We ran r²SCAN+rVV10 on Rb$_{2}$LiInAs$_{2}$ in Ibam and found that its average Bader volume of Rb is 30.0 Å^3, its average Bader volume of Li is 4.1 Å^3, its average Bader volume of In is 21.6 Å^3 and its average Bader volume of As is 42.6 Å^3.

When Sc$_{3}$GaAl$_{3}$ in Imm2 is calculated with DFT-r2SCAN, the average Bader volume of Sc is 13.2 Å^3, the average Bader volume of Ga is 26.9 Å^3 and the average Bader volume of Al is 22.4 Å^3.

We ran DFT-r2SCAN on LiBaLaTeO$_{6}$ in F$\bar{4}$3m and found that its average Bader volume of Li is 2.9 Å^3, its average Bader volume of Ba is 20.3 Å^3, its average Bader volume of La is 19.1 Å^3, its average Bader volume of Te is 8.0 Å^3 and its average Bader volume of O is 13.0 Å^3.

We ran DFT-r2SCAN on TlRhUS$_{3}$ in Cmcm and found that its average Bader volume of Tl is 29.2 Å^3, its average Bader volume of Rh is 17.7 Å^3, its average Bader volume of U is 18.4 Å^3 and its average Bader volume of S is 24.6 Å^3.